With r²SCAN, we obtain for Ti2CrIr in Fm-3m a Ti–Cr nearest-neighbor distance of 2.66 Å and a Ti–Ir nearest-neighbor distance of 2.66 Å.
Calculations on SrPd2InGa2 in P-3m1 with r²SCAN yield a ρλ product along the least favorable axis of 81.8 ×10⁻¹⁶ Ω m².
With r2SCAN+rVV10, we obtain for Fm-3m LiF(100) on P-3m1 AgScSe2(0001) a work of separation of 0.39 J/m^2, a shortest interatomic distance across the interface of 2.41 Å and an interface dipole of -0.65 eV.
Calculations on Mn3FeAs2 in P4mm, No. 99 with r²SCAN yield an average volume per atom of 15.2 Å^3/atom.
Calculations on La2IrAgGe4 in Amm2, No. 38 with r²SCAN yield an average volume per atom of 21.6 Å^3/atom.
Calculations on spinel CuCr2Te4 with r2SCAN+rVV10 yield a mean atoms-in-molecules (AIM) basin volume for Cu of 16.6 Å3, a mean atoms-in-molecules (AIM) basin volume for Cr of 12.1 Å3 and a mean atoms-in-molecules (AIM) basin volume for Te of 33.0 Å3.
Calculations on NaPu2Cl6 in P42/mnm, No. 136 with r2SCAN+rVV10 yield a hull distance of 99 meV atom⁻¹, a cohesive energy E_c of 4.17 eV/atom, a density ρ of 4.49 g/cm^3 and a formation energy E_f calculated with spin–orbit coupling (SOC) of -2.296 eV/atom.
With r2SCAN with HSE06 band edges, we obtain for a N_i center in alpha-silicon nitride in P31c, No. 159 a ZPL position for electron capture by a center of charge +1 of 3.51 eV, a relaxation energy for electron capture in charge state +1 of 0.80 eV, an avg. phonon energy (e⁻ capture at q = +1) of 83 meV, a lower bound on the electron–phonon coupling strength (Huang–Rhys S) for electron capture at defect charge +1 of 9.7, a configuration-coordinate crossing-point barrier for electron capture by the +1 charge state of 2.29 eV and a luminescence peak if a centre of charge +1 captures an electron radiatively of 2.71 eV.